| Crystal | Symmetry | Case | experimental value | Theory | Remark | Result |
|---|---|---|---|---|---|---|
| PtFe₁₅ | #221 | uniaxially strained by +1% along [001] | - | PBEsol | - | density of electronic states g(E) within roughly 0.4 eV on either side of the Fermi level 0.902 states/eV per atom; spin polarisation in the vicinity of the Fermi level 16.20 %; largest on-site spin moment 2.370 μB; total energy per atom referenced to zero strain 0.520 meV atom⁻¹; uniaxial tensile stress (negative in compression) 1.638 GPa |
| ordered Sr₂InHg₃Sn₁.₅Ge₂.₅ | #42 | - | - | HSE06 | - | density of electronic states g(E) within roughly 0.4 eV on either side of the Fermi level 0.227 states/eV per atom |
| Ta₃MnSe₈ | #44 | - | - | r²SCAN+rVV10 | not the ground state | density of electronic states g(E) within roughly 0.4 eV on either side of the Fermi level 0.391 states/eV per atom; spin polarisation in the vicinity of the Fermi level -24.32 %; largest on-site spin moment 3.141 μB |
| LaTa₂Si₂C | #123 | - | - | r2SCAN | - | density of electronic states g(E) within roughly 0.4 eV on either side of the Fermi level 0.500 states/eV per atom |
| AlB₃Sb₃As | #6 | - | - | r²SCAN+SOC | - | density of electronic states g(E) within roughly 0.4 eV on either side of the Fermi level 0.079 states/eV per atom |
| Ba6Au3Cu9Zn2As10 | P2 | far pair | - | LDA | - | density of electronic states g(E) within roughly 0.4 eV on either side of the Fermi level 0.320 states/eV per atom |
| PtMn | #123 | uniaxially strained by +0.75% along [100] | unstrained PtMn (tetragonal, P4/mmm): ordered moment 4.3 μB (for Mn, 290 K) | r2SCAN | doubtful: the run may have ended in a false, metastable or unconverged electronic or spin state | density of electronic states g(E) within roughly 0.4 eV on either side of the Fermi level 0.356 states/eV per atom; largest on-site spin moment 3.904 μB |
| CaPd2GeSi | P4/nmm | neutral Si vacancy, 40-atom cell | - | r²SCAN+SOC | - | density of electronic states g(E) within roughly 0.4 eV on either side of the Fermi level 0.432 states/eV per atom |
| Mn3FeZn12 | Im-3m | - | - | N12 | - | density of electronic states g(E) within roughly 0.4 eV on either side of the Fermi level 0.506 states/eV per atom; spin polarisation in the vicinity of the Fermi level -4.93 %; largest on-site spin moment 2.192 μB |
| FeCoAl2 | I4/mmm | - | - | LDA | - | density of electronic states g(E) within roughly 0.4 eV on either side of the Fermi level 0.964 states/eV per atom; relative energy taking the P4/mmm atomic ordering with 33% unlike-species pairs as zero -2.803 meV atom⁻¹ |
| W₂CrTe₄Se₂ | #156 | spin-paired calculation | - | r²SCAN+rVV10 | - | density of electronic states g(E) within roughly 0.4 eV on either side of the Fermi level 0.369 states/eV per atom |
| Sc₃TeS₂ | #164 | -2.25% (0001) biaxial strain | - | rev-vdW-DF2 | - | density of electronic states g(E) within roughly 0.4 eV on either side of the Fermi level 0.573 states/eV per atom; total energy per atom referenced to zero strain 8.708 meV atom⁻¹; average in-plane normal stress (+ tensile, − compressive) -2.864 GPa |